Calculations on monoclinic Pt₄SiGe₃ (#6) with PET-OMAD-S (machine-learned potential) yield a unit cell volume (8 atoms) of 126.6 Å³ and a volume per atom of 15.82 Å³.
With DFT (PBEsol), we obtain for monoclinic ZnMg₂O₃ (#11) a unit-cell volume (Z = 2) of 113.6 Å³ and a volume per atom of 9.469 Å³.
With r²SCAN+rVV10, we obtain for cubic WBaO₃ (#221) a unit-cell volume (5 atoms) of 65.71 Å³ and a volume per atom of 13.14 Å³.
With PET-MAD-S 1.6+D3(BJ) (machine-learned potential), we obtain for Ga4SbAs3 (P-43m) a unit cell volume of 191.1 Å³ and a number of formula units Z of 1.